Computed values

1. γ-Ge3N4, carbon at the nitrogen position: HSE06 (+1/0) defect level above the top of the valence band 0.77 eV, (+1/0) defect level below the bottom of the conduction band 2.67 eV, (0/-1) defect level above the top of the valence band 1.12 eV, (0/-1) defect level below the bottom of the conduction band 2.32 eV
2. IrPb2NaO6 in R3: HSE06 computed direct gap E_g^dir 0.46 eV
3. Hf3Pd4P4 in Pm, (210) surface: r2SCAN surface formation energy 1.2 J m⁻²
4. Ga3NaFr2F12 in R-3m: r2SCAN Ga–F nearest-neighbor distance 1.83 Å, Na–F nearest-neighbor distance 2.27 Å, Fr–F nearest-neighbor distance 3.13 Å
5. Zr3Mg5 in P4/mmm: r2SCAN G 34.0 GPa, E-modulus 84.8 GPa, Poisson's ratio ν 0.25, mass density 3.62 g/cc, incompressibility K 55.3 GPa, universal elastic anisotropy index 1.7
6. Pt5Ni in P4/mmm: r2SCAN Im ε_inter at ħω = 3 eV 12, Im ε_inter at ħω = 5 eV 4.8
7. SbTe5 in P2/m: PBEsol (remark: without LO-TO splitting) highest-frequency Γ mode without LO–TO splitting 143 cm^-1
8. 2-MnP4: r2SCAN formation energy from the elements -0.3 eV atom⁻¹
9. Ca7RuN6 in Pbcn: r2SCAN shifted to the HSE06 gap n_∞ 2.98, high-frequency dielectric constant ε_∞ 8.86, RI at 589 nm 1.70, Δn (long-wavelength limit) 0.091, double refraction for 589 nm light 0.326, direct absorption onset at α = 1 μm⁻¹ 1.21 eV
10. InLaS2 in R-3m: HSE06 computed direct gap E_g^dir 2.57 eV, computed energy gap including spin-orbit interaction 1.98 eV
11. V2Zn3TeO10 in P21/c: r2SCAN highest polar longitudinal optical phonon frequency 1049 cm^-1
12. Pt6LaB2 in R-3m, spin-orbit: if heavy: Eliashberg theory (on r2SCAN's linear response, with PBEsol's spin-orbit correction) clean-limit coherence length (r2SCAN, with any SOC correction) 2178 nm, twice the first moment of the Eliashberg function α²F(ω) 278.6 meV²
13. Sc10Ge3Sb3 in P-62m, (10-10) surface: r2SCAN E_vac − E_F 4.2 eV
14. W2InCuO8 in C2/c, fluorine at the oxygen position, site 8f at 0.13 0.32 0.1: r2SCAN with HSE06 band edges E_ZPL (hole capture, initial charge 0) 1.21 eV, reorganization energy for hole capture by the q = 0 defect 0.39 eV, average vibrational quantum for hole capture by a center of charge 0 65 meV, S (Huang–Rhys, lower bound) for h⁺ capture at q = 0 5.9, classical hole capture barrier (q = 0) 0.45 eV, emission peak energy for radiative hole capture in charge state 0 0.83 eV
15. YMnInSe3 in Cmcm: r2SCAN Néel temperature 101 K, molecular-field ordering temperature 240 K, Curie–Weiss θ -326 K, magnon bandwidth W 30 meV, speed of the fastest magnons 18 km/s
16. MgAl2O4 in Cmcm, +1.2% biaxial strain in the (001) plane: r2SCAN strain energy per atom 3.410 meV/atom, ⟨σ_∥⟩ (tension positive) 5.612 GPa
17. MgRbN3O6 in R3, on the lattice of CsMgN3O6: PBEsol lowest q = 0 optical phonon frequency ν_opt (minus sign if imaginary) 62.64 cm^-1, ε_∞ (isotropic average) 2.726, zero-frequency electronic refractive index (directional average) 1.651, refractive index difference n_e − n_o -0.024
18. WLi4Cs2O6 in P-3m1: LDA+U (remark: doubtful: differences from other cells or methods may come from unequal k-meshes, smearings or other settings) computed min. direct gap 3.095 eV
19. Pm-3n Nb3Pt(100) on Pmc21 AlGaN2(010) [wurtzite (10-10)]: r2SCAN+rVV10 shortest interfacial contact distance 2.03 Å, interface dipole 0.197 eV
20. UGdLi4O6 in C2: r2SCAN+U size of the spin moment per gadolinium atom with spin-orbit interaction included 6.81 Bohr magnetons, size of the spin moment per uranium atom with spin-orbit interaction included 0.83 Bohr magnetons
21. Y5GeSi2 in I4/mcm: r2SCAN formation energy from the elements -0.8 eV atom⁻¹
22. Lu6Nb6C11 in C2/m: r2SCAN mass density 9.53 g/cc, signed distance to the hull of all other phases (positive above) 143 meV/atom, cohesive energy 6.98 eV atom⁻¹, density of states at the Fermi energy 0.36 per eV per atom
23. CsScCdCl6 in P312: LDA (remark: without LO-TO splitting) highest-frequency Γ mode without LO–TO splitting 326 cm^-1
24. B1 GaN, +0.75% biaxial strain in the (110) plane: PBEsol strain energy per atom 1.747 meV/atom, ⟨σ_∥⟩ (tension positive) 3.925 GPa